Calculated properties

Task: estimate the r2SCAN result for NaLiMnO2 (space group P3m1).
Answer: cell volume (5 atoms) 55.70 Å³ and volume per atom 11.14 Å³

Q: What does HSE06 give for Sr<sub>2</sub>Al<sub>7</sub>GaS<sub>14</sub> (space group P1, no. 1)?
A: The volume of the unit cell is 587.7 Å³ and the number of formula units Z is 1.

Q: What does SevenNet-l3i5 (machine-learned potential) give for Ca<sub>2</sub>AlTaO<sub>6</sub> (space group Fm-3m, no. 225)?
A: The unit-cell volume is 464.2 Å³ and the number of atoms in the cell is 40.

Q: What does r2SCAN give for Zr<sub>2</sub>Pt<sub>2</sub>GaSb (space group I-42d, no. 122)?
A: The volume of the conventional unit cell is 497.5 Å³ and the number of formula units Z is 4.

Q: What does PBEsol give for half-Heusler LaPtBi?
A: The cell volume (Z = 4) is 323.2 Å³.

Task: estimate the HISS result for InSb (space group R-3m, no. 166).
Answer: unit cell volume (hexagonal axes) 165.6 Å³ and number of atoms in the cell 6

Q: What does SevenNet-l3i5 (machine-learned potential) give for MoSi2 (space group P4/mmm)?
A: The conventional cell volume is 47.10 Å³ and the number of atoms in the cell is 3.

Q: What does r2SCAN give for Hf<sub>2</sub>FeCu (space group P4/mmm, no. 123)?
A: The conventional cell volume is 63.88 Å³ and the number of atoms in the cell is 4.

Q: What does PBEsol give for Hf<sub>2</sub>Zr<sub>3</sub>Al (space group Amm2, no. 38)?
A: The unit cell volume is 251.7 Å³ and the number of formula units Z is 2.

Q: What does r2SCAN+rVV10 give for K<sub>3</sub>Au<sub>3</sub>Bi<sub>2</sub> (space group R-3m, no. 166)?
A: The conventional cell volume (hexagonal axes) is 720.7 Å³ and the number of atoms in the cell is 24.

Task: estimate the PBEsol result for Ga<sub>2</sub>S<sub>3</sub> (space group Imm2, no. 44).
Answer: unit-cell volume 211.7 Å³ and number of atoms in the cell 10

Q: What does PBEsol give for FeSi (space group P6/mmm, no. 191)?
A: The volume of the conventional unit cell (6 atoms) is 76.52 Å³.